Computed values

cubic LaNiGe [P2$_1$3] by PBEsol, quasi-harmonic to first order, at constant pressure, with the electrons' part, if any => C$_p$ at 300 K (PBEsol) 74.1 J/(mol K)
Rb2Pt3Se4 [Fmmm] by PBEsol, quasi-harmonic to first order, at constant pressure, with the electrons' part, if any => C$_p$ at 300 K (PBEsol) 220.5 J/(mol K)
Cu [Fm-3m], at 6 GPa by DFT (PBEsol) => average linear thermal expansion coefficient at 300 K 11.74 10⁻⁶/K, mean Gruneisen parameter ⟨γ⟩ (300 K) 1.935, C$_p$ at 300 K 23.91 J/(mol K), third-law entropy at 298.15 K 29.88 J/(mol K) [measured: Cu (Fm-3m) at ambient pressure: linear thermal expansion coefficient = 17 10⁻⁶/K (mean value), heat capacity = 24.5 J/(mol K) (300 K); Cu (fcc, Fm-3m) at ambient pressure: Grüneisen parameter = 1.96 (298 K, from expansion, compressibility and heat capacity), standard entropy = 33.3 J/(mol K) (298 K)]
L12 TaCo$_3$ [Pm-3m] by a learned potential, harmonic, at constant volume, on a structure that the potential relaxed and DFT didn't => harmonic vibrational heat capacity at T = 298 K using a machine-learning force field (MLFF) 91.6 J/(mol K)
hcp Sr [P6$_3$/mmc] by PET-OMAD-S (machine-learned potential) => minimum optical phonon frequency ω$_{min}$ at the Γ point (imaginary modes negative) 42.08 cm⁻¹, average linear thermal expansion coefficient at 300 K 23.18 10⁻⁶/K, linear thermal expansion coefficient perpendicular to the c axis at 300 K 24.29 10⁻⁶/K, linear expansion coefficient α$_{∥c}$ at 300 K 20.95 10⁻⁶/K, mean Gruneisen parameter ⟨γ⟩ (300 K) 1.036, C$_p$ at 300 K 25.24 J/(mol K) [measured: Sr (Fm-3m): heat capacity = 26.79 J/(mol K) (298 K); Sr (fcc, Fm-3m): linear thermal expansion coefficient = 22.5 10⁻⁶/K (293 K), linear thermal expansion coefficient = 23 10⁻⁶/K (293 K), Grüneisen parameter = 1.1 (293 K)]
tetragonal SrRh$_2$P$_2$ [I4/mmm] by DFT (PBEsol) => minimum optical phonon frequency ω$_{min}$ at the Γ point (imaginary modes negative) 98.96 cm⁻¹, average linear thermal expansion coefficient at 300 K 11.69 10⁻⁶/K, mean Gruneisen parameter ⟨γ⟩ (300 K) 1.437, C$_p$ at 300 K 117.70 J/(mol K), third-law entropy at 298.15 K 158.35 J/(mol K)
rhombohedral Cs$_2$Ba$_2$Mg$_3$(CO$_3$)$_6$ [R-3] by a learned potential, harmonic, at constant volume, on a structure that the potential relaxed and DFT didn't => harmonic vibrational heat capacity at T = 298 K using a machine-learning force field (MLFF) 499 J/(mol K)
monoclinic SnO$_2$ [C2/m] by PBEsol, harmonic, at constant volume => constant-volume heat capacity at 298 K (PBEsol, harmonic approximation) 56.4 J/(mol K) [measured: SnO2 (cassiterite, P42/mnm): heat capacity = 53.219 J/(mol K) (298 K)]